Simulation summary

AuSb (space group P63/mmc), spin-orbit: if heavy by Eliashberg theory (on r²SCAN's linear response, with PBEsol's spin-orbit correction) → clean-limit coherence length (r2SCAN, with any SOC correction) 252 nm, relative width of the superconducting gap distribution on the Fermi surface in r2SCAN, with any spin-orbit coupling correction 22 %, product λ⟨ω²⟩ of EPC constant and mean square phonon frequency in r2SCAN, with any SOC correction 63 meV²